{"compound": "ordered Mg0.75Zn0.25O", "space_group": "No. 65", "system": "at 4 GPa", "method": "DFT-r2SCAN", "longest center-to-vertex distance in the O coordination polyhedron [angstrom]": 2.118, "(V − V_0)/V_0 [%]": -2.148}
{"compound": "CaCuO2", "space_group": "No. 65", "system": "+0.5% uniaxial strain along [001]", "method": "DFT-r2SCAN", "longest center-to-vertex distance in the O coordination polyhedron [angstrom]": 1.951, "average lateral strain [%]": -0.035}